DFT results

Compound	Space group	Case	Theory	Remark	Result
SnSe2	R-3m	at 6 GPa	rVV10	-	lowest optical phonon at the zone centre (negative if imaginary) 105.2 cm⁻¹
Ge1 Hf1 Zr1	P4/nmm, no. 129	-	GGA-PBEsol	-	lowest optical phonon at the zone centre (negative if imaginary) 100.1 cm⁻¹
As4 Cd1 Si2 Zn1	I-4, no. 82	-	PET-MAD-S 1.6+D3(BJ) (machine-learned potential)	-	lowest optical phonon at the zone centre (negative if imaginary) 62.97 cm⁻¹; mean lattice thermal conductivity at 300 K 11.91 W/(m K); lattice thermal conductivity across the c axis at 300 K 12.82 W/(m K); lattice thermal conductivity along the c axis at 300 K 10.10 W/(m K); mean lattice thermal conductivity at 300 K with a single isotope of each element 12.29 W/(m K)
Mg1 Se2 Te2 Zn3	Pm, no. 6	using the CdZn3Se2Te2 cell parameters	GGA-PBEsol	-	lowest optical phonon at the zone centre (negative if imaginary) 42.88 cm⁻¹
Cs1 H2 N1	Cm, no. 8	biaxially strained by +1% in the (100) plane	PET-MAD-S 1.6 (machine-learned potential)	doubtful: it relaxed to a cell whose proportions differ from the given one's by over 8%	lowest optical phonon at the zone centre (negative if imaginary) 48.48 cm⁻¹
C1 Co1 N2	P63/mmc, no. 194	biaxially strained by -3% in the (0001) plane	DFT-LDA	-	lowest optical phonon at the zone centre (negative if imaginary) 98.27 cm⁻¹
Ag2HgSnSe3Te	Cm	-	GGA-PBEsol	-	lowest optical phonon at the zone centre (negative if imaginary) 20.52 cm⁻¹
δ′-Ti2N	I41/amd	-	DFT-LDA	-	lowest optical phonon at the zone centre (negative if imaginary) 221.7 cm⁻¹
O1 Zn1	P63mc, no. 186	biaxially strained by -1% in the (11-20) plane	PET-MAD-S 1.6 (machine-learned potential)	-	lowest optical phonon at the zone centre (negative if imaginary) 29.07 cm⁻¹
F1 H1 O1 Zn1	Pnma, no. 62	+1.5% [100]/[010] shear strain	GGA-PBEsol	-	lowest optical phonon at the zone centre (negative if imaginary) 64.02 cm⁻¹
Ge2 Nb1 O8 Sc1	I-4, no. 82	-	PET-MAD-S 1.6+D3(BJ) (machine-learned potential)	-	lowest optical phonon at the zone centre (negative if imaginary) 153.7 cm⁻¹; mean lattice thermal conductivity at 300 K 7.790 W/(m K); lattice thermal conductivity across the c axis at 300 K 9.404 W/(m K); lattice thermal conductivity along the c axis at 300 K 4.561 W/(m K); mean lattice thermal conductivity at 300 K with a single isotope of each element 7.859 W/(m K)
Al3 Ga1 P1 Sb3	R3m, no. 160	-	PET-MAD-S 1.6 (machine-learned potential)	-	lowest optical phonon at the zone centre (negative if imaginary) 43.46 cm⁻¹
Co2PtAl4	Imm2	-	EAM (force field)	doubtful: it relaxed to a cell whose proportions differ from the given one's by over 8%	lowest optical phonon at the zone centre (negative if imaginary) 65.70 cm⁻¹
Cu1 K4 O2 Rb1 Se1	P4/mmm, no. 123	-	GGA-PBEsol	-	lowest optical phonon at the zone centre (negative if imaginary) 56.24 cm⁻¹
Pb1 Si1 Sn1	P-3m1, no. 164	-	GGA-PBEsol	-	lowest optical phonon at the zone centre (negative if imaginary) 20.26 cm⁻¹
Au2 Nb1	P6/mmm, no. 191	pressure: 12 GPa	optB86b-vdW	-	lowest optical phonon at the zone centre (negative if imaginary) 55.88 cm⁻¹